First-principles data

Formula & Space group & Method & Remark & Result \\
\hline
triclinic V$_2$FeO$_6$ & P1 & HSE06 hybrid DFT & - & largest absolute integrated magnetization in any Fe atomic sphere 3.42 μB \\
trigonal CrCsGe$_2$Cl$_8$ & P-3 & HSE06 hybrid DFT & - & largest absolute integrated magnetization in any Cr atomic sphere 2.75 μB \\
tetragonal Ca$_5$Ge$_3$F & I4/mcm & HSE06 hybrid DFT & - & largest absolute integrated magnetization in any Ge atomic sphere 0.12 μB \\
cubic CrNaCs$_2$Cl$_6$ & Fm-3m & HSE06 hybrid DFT & - & largest absolute integrated magnetization in any Cr atomic sphere 2.77 μB \\
triclinic CrPdF$_6$ & P-1 & HSE06 hybrid DFT & - & largest absolute integrated magnetization in any Cr atomic sphere 2.36 μB; largest absolute integrated magnetization in any Pd atomic sphere 0.67 μB \\
Ce5Ho3N8 & R-3m & HSE06 hybrid DFT & 4f moments left out & largest absolute integrated magnetization in any Ce atomic sphere 0.88 μB \\
monoclinic FeMnI$_6$ & C2/m & HSE06 hybrid DFT & - & largest absolute integrated magnetization in any Mn atomic sphere 4.37 μB; largest absolute integrated magnetization in any Fe atomic sphere 3.94 μB; largest absolute integrated magnetization in any I atomic sphere 0.18 μB \\
monoclinic PdSr$_2$K$_3$O$_6$ & C2/m & HSE06 hybrid DFT & - & largest absolute integrated magnetization in any Pd atomic sphere 0.39 μB; largest absolute integrated magnetization in any O atomic sphere 0.12 μB \\
orthorhombic V$_6$O$_{13}$ & Fmmm & HSE06 hybrid DFT & - & largest absolute integrated magnetization in any V atomic sphere 0.82 μB; largest absolute integrated magnetization in any O atomic sphere 0.23 μB \\
Zn2MnSiO4(OH)2 & P21/c & HSE06 hybrid DFT & - & largest absolute integrated magnetization in any Mn atomic sphere 4.28 μB \\
orthorhombic CrBa$_2$N$_3$ & Cmce & HSE06 hybrid DFT & - & largest absolute integrated magnetization in any Cr atomic sphere 0.76 μB \\
tetragonal BiSrBa & P4/nmm & HSE06 hybrid DFT & - & largest absolute integrated magnetization in any Sr atomic sphere 0.20 μB \\
trigonal CoSbAsO$_6$ & P-31c & HSE06 hybrid DFT & - & largest absolute integrated magnetization in any Co atomic sphere 2.69 μB \\
vacancy-ordered double perovskite RhCs$_2$Cl$_6$ & - & HSE06 hybrid DFT & - & largest absolute integrated magnetization in any Rh atomic sphere 0.69 μB \\
MnSnF6 & Fm-3m & HSE06 hybrid DFT & - & largest absolute integrated magnetization in any Mn atomic sphere 4.28 μB \\
monoclinic Co$_2$Ca$_3$Si$_4$O$_{14}$ & C2/c & HSE06 hybrid DFT & - & largest absolute integrated magnetization in any Co atomic sphere 3.02 μB; largest absolute integrated magnetization in any O atomic sphere 0.17 μB \\
TiOBr & Pmmn & HSE06 hybrid DFT & - & largest absolute integrated magnetization in any Ti atomic sphere 0.68 μB \\
triclinic CaFe$_2$CmO$_6$ & P-1 & HSE06 hybrid DFT & - & largest absolute value of the integrated magnetization in a Cm atomic sphere 6.43 μB; largest absolute integrated magnetization in any Fe atomic sphere 3.90 μB \\
RbUGeO5 & C2/c & HSE06 hybrid DFT & - & largest absolute integrated magnetization in any U atomic sphere 0.87 μB \\
Pb2AcFeO6 & R3 & HSE06 hybrid DFT & - & largest absolute integrated magnetization in any Fe atomic sphere 4.06 μB; largest absolute integrated magnetization in any O atomic sphere 0.11 μB \\
orthorhombic ZnBaF$_5$ & Immm & HSE06 hybrid DFT & - & largest absolute integrated magnetization in any Zn atomic sphere 0.33 μB; largest absolute integrated magnetization in any F atomic sphere 0.21 μB \\
CuH10As4O16 & P-1 & HSE06 hybrid DFT & - & largest absolute integrated magnetization in any Cu atomic sphere 0.78 μB \\
monoclinic GaNiAg$_2$F$_8$ & P2/m & HSE06 hybrid DFT & - & largest absolute integrated magnetization in any Ni atomic sphere 1.77 μB; largest absolute integrated magnetization in any Ag atomic sphere 0.33 μB; largest absolute integrated magnetization in any F atomic sphere 0.14 μB \\
cubic Mo$_2$CaO$_4$ & Fd-3m & HSE06 hybrid DFT & - & largest absolute integrated magnetization in any Mo atomic sphere 1.73 μB \\